Computed values

r²SCAN run on lithium aluminum tetrafluoride [No. 119] finished: average volume per atom = 11.0 Å^3/atom
r²SCAN run on zirconium trihydride [No. 223] finished: average volume per atom = 7.1 Å^3/atom